{"compound": "rhombohedral FeLa₂MgS₆", "space_group": "R3̄", "method": "GGA-PBEsol", "cell volume V (hexagonal axes) [Å³]": 588.4, "number of formula units Z": 3}
{"compound": "tetragonal CoLaSb₂", "space_group": "P4/nmm", "method": "r2SCAN+rVV10", "volume of the conventional unit cell [Å³]": 194.7, "number of atoms in the cell": 8}
{"compound": "orthorhombic ZnBa₂S₃", "space_group": "Cmc2₁", "method": "r²SCAN", "unit cell volume [Å³]": 650.2, "number of atoms in the cell": 24, "volume per atom [Å³]": 27.09}
{"compound": "CdI2-type SiS₂", "method": "vdW-DF2", "cell volume V [Å³]": 60.97, "number of formula units Z": 1, "volume per atom [Å³]": 20.32}
{"compound": "trigonal AlPtCo", "space_group": "P3m1", "method": "EAM (force field)", "remark": "doubtful: it relaxed to a cell whose proportions differ from the given one's by over 8%", "cell volume [Å³]": 41.70, "number of atoms in the cell": 3, "volume per atom [Å³]": 13.90}
{"compound": "MgLa2", "space_group": "Cmcm", "method": "rev-vdW-DF2", "unit cell volume [Å³]": 409.3, "number of atoms in the cell": 12, "volume per atom [Å³]": 34.10}
{"compound": "tetragonal CaRbSb", "space_group": "P4/nmm", "method": "PET-OMAD-S (machine-learned potential)", "unit cell volume [Å³]": 237.5, "number of formula units Z": 2}
{"compound": "hexagonal CrHfN₂", "space_group": "P6̄", "method": "GGA-PBEsol", "cell volume V [Å³]": 127.3, "number of formula units Z": 3, "volume per atom [Å³]": 10.61}
{"compound": "cubic Ti₃Hf", "space_group": "Pm3̄m", "method": "PET-OMAD-S (machine-learned potential)", "unit cell volume [Å³]": 71.46, "number of atoms in the cell": 4}
{"compound": "LaAgZn2", "space_group": "R-3m", "method": "PET-OMat-S (machine-learned potential)", "remark": "doubtful: it relaxed to a cell whose proportions differ from the given one's by over 8%", "unit-cell volume (hexagonal axes, Z = 3) [Å³]": 263.7}
{"compound": "cubic In₃Mg", "space_group": "Pm3̄m", "method": "PET-OMat-S (machine-learned potential)", "unit cell volume [Å³]": 101.1, "number of atoms in the cell": 4}
{"compound": "tetragonal Sn₄Ta₂Sc", "space_group": "I4/mmm", "method": "GGA-PBEsol", "cell volume V (Z = 2) [Å³]": 298.6}
{"compound": "orthorhombic Pt₂Ag₆Mn", "space_group": "Immm", "method": "GGA-PBEsol", "volume of the conventional unit cell [Å³]": 286.3, "number of formula units Z": 2}
{"compound": "tetragonal MoMn₃N₄", "space_group": "P4/mmm", "method": "r²SCAN", "unit-cell volume [Å³]": 83.36, "number of formula units Z": 1, "volume per atom [Å³]": 10.42}
{"compound": "KInMo2O8", "space_group": "P-3m1", "method": "r²SCAN", "volume of the conventional unit cell (Z = 1) [Å³]": 212.9}
{"compound": "Pb2SbI", "space_group": "R-3m", "method": "r²SCAN", "unit-cell volume (hexagonal axes) [Å³]": 438.1, "number of atoms in the cell": 12}
{"compound": "trigonal In₂Pd₃", "space_group": "P3̄m1", "method": "r²SCAN", "volume of the unit cell [Å³]": 94.71, "number of atoms in the cell": 5}
{"compound": "trigonal Cd₃MgO₄", "space_group": "P3m1", "method": "r²SCAN", "unit cell volume [Å³]": 121.6, "number of formula units Z": 1}
{"compound": "RbSc13Ti6S32", "space_group": "P2/m", "method": "r2SCAN+rVV10", "unit-cell volume (Z = 1) [Å³]": 1239, "volume per atom [Å³]": 23.82}
{"compound": "CaMgRh2O5", "space_group": "Pmc21", "method": "r²SCAN", "conventional cell volume [Å³]": 384.8, "number of formula units Z": 4}
{"compound": "orthorhombic CuCoW₂", "space_group": "Pmm2", "method": "r²SCAN", "unit cell volume (Z = 1) [Å³]": 52.95}
{"compound": "monoclinic Ge₄S₂SeTe", "space_group": "Cm", "method": "DFT-LDA", "unit cell volume (16 atoms) [Å³]": 343.8, "volume per atom [Å³]": 21.49}
{"compound": "Pd2Se3S", "space_group": "P-3m1", "method": "r2SCAN+D3(BJ)", "volume of the conventional unit cell [Å³]": 230.5, "number of atoms in the cell": 12}
{"compound": "hexagonal Be₃InPBi₂", "space_group": "P6̄m2", "method": "PET-MAD-S 1.6 (machine-learned potential)", "volume of the unit cell [Å³]": 151.4, "number of atoms in the cell": 7}